{"formula": "BiBaO2I", "sg": "Cmcm, No. 63", "case": "at a temperature of 600 K", "xc": "r2SCAN", "lattice thermal conductivity along the a axis within a single 100 nm grain [W/m·K]": 1.2, "κL along b in a single 100 nm grain [W/m·K]": 0.38, "lattice thermal conductivity along the c axis within a single 100 nm grain [W/m·K]": 2.0}
{"formula": "CaZn2P2O8", "sg": "P-1, No. 2", "case": "at a temperature of 300 K", "xc": "r2SCAN", "lattice thermal conductivity along the a axis within a single 100 nm grain [W/m·K]": 1.9, "κL along b in a single 100 nm grain [W/m·K]": 1.6, "lattice thermal conductivity along the c axis within a single 100 nm grain [W/m·K]": 1.7}